DFT results

X2-Sc₂SiO₅
functional: DFT (r2SCAN)
cell volume (64 atoms): 750.1 Å³

SnO in P6̄2m
functional: DFT (PBEsol)
cell volume: 98.77 Å³
number of formula units Z: 3
volume per atom: 16.46 Å³

Li₂SiS₃ in Cmc2₁
functional: PET-OMAD-S+D3(BJ) (machine-learned potential)
cell volume: 440.1 Å³
number of atoms in the cell: 24

Y2O2(CN2) in P-3m1
functional: DFT (r2SCAN)
cell volume (7 atoms): 97.37 Å³
volume per atom: 13.91 Å³

KTiO₃ in P4mm
functional: DFT (PBEsol)
cell volume (5 atoms): 73.32 Å³

PbVO₂H in P4/mmm
functional: hybrid DFT (HSE06)
cell volume (5 atoms): 58.28 Å³

MgZr3 in I4/mmm
functional: MS-B86bl
cell volume: 180.2 Å³
number of formula units Z: 2

NaGaSe2 in I-42d
functional: DFT (r2SCAN)
cell volume: 422.6 Å³
number of formula units Z: 4

Ca₄LaCu₄O₈Cl₂ in I4/mmm
functional: r²SCAN+rVV10
cell volume (Z = 2): 510.7 Å³

SrNiO3 in Pbca
functional: r²SCAN+U
cell volume (Z = 8): 481.6 Å³

La₇NdRh₂Ag₆ in Fmm2
functional: DFT (PBEsol)
cell volume (Z = 4): 1670 Å³
volume per atom: 26.09 Å³

V₂O₅ in C2/m
functional: r²SCAN+U
cell volume (14 atoms): 178.9 Å³
volume per atom: 12.78 Å³

PdPtAgGa in I4/mmm
functional: MACE-MPA-0 (machine-learned potential)
cell volume (16 atoms): 252.4 Å³
volume per atom: 15.77 Å³

Sr₄Sm₄Ga₃AlO₁₆ in P1̄
functional: rev-vdW-DF2
cell volume (28 atoms): 362.0 Å³

Mg₄NPCl₂ in I4̄m2
functional: PET-OMAD-S (machine-learned potential)
cell volume (Z = 2): 271.2 Å³

Hf2PbB in P63/mmc
functional: DFT (r2SCAN)
cell volume (8 atoms): 153.7 Å³

Co₂MnSi in P4/mmm
functional: DFT (r2SCAN)
cell volume (Z = 1): 43.80 Å³

RbBaSb in P6₃/mmc
functional: r²SCAN+rVV10
cell volume (Z = 2): 237.5 Å³

La₄Te₃S in Cmmm
functional: r²SCAN+rVV10
cell volume: 506.7 Å³
number of formula units Z: 2

Be₅Zr in P6/mmm
functional: PET-OMAD-S (machine-learned potential)
cell volume (6 atoms): 61.47 Å³

PuTl₃ in Pm3̄m
functional: DFT (LDA)
cell volume (Z = 1): 98.74 Å³

BaAlGeH in P3m1
functional: PET-MAD-S 1.6 (machine-learned potential)
cell volume: 86.11 Å³
number of atoms in the cell: 4
volume per atom: 21.53 Å³

NbSe₂Br₂ in C2/m
functional: r²SCAN+D4
cell volume: 524.6 Å³
number of atoms in the cell: 20

RbHg₂Br₅ in P2₁/m
functional: r²SCAN+rVV10
cell volume (16 atoms): 520.8 Å³

Sc₃AlGaN₅ in Cmcm
functional: PET-OMAD-S (machine-learned potential)
cell volume: 414.6 Å³
number of atoms in the cell: 40
volume per atom: 10.37 Å³

VN in P4/nmm
functional: vdW-DF-cx
cell volume: 34.43 Å³
number of atoms in the cell: 4
volume per atom: 8.608 Å³

FeCo₅Ni₆ in Immm
functional: EAM (force field)
cell volume (24 atoms): 265.2 Å³

Rb2UTe3O12 in R-3m
functional: DFT (r2SCAN)
cell volume (hexagonal axes): 882.9 Å³
number of formula units Z: 3

RbPrSe4 in P4/nbm
functional: r²SCAN+rVV10
cell volume (12 atoms): 351.6 Å³

CuAg in Pmma
functional: SevenNet-0 (machine-learned potential)
cell volume: 59.77 Å³
number of atoms in the cell: 4

ZrCoP in Pnma
functional: r²SCAN+rVV10
cell volume (12 atoms): 164.3 Å³

Cd₂ZnF₆ in P3̄m1
functional: hybrid DFT (HSE06)
cell volume: 106.1 Å³
number of formula units Z: 1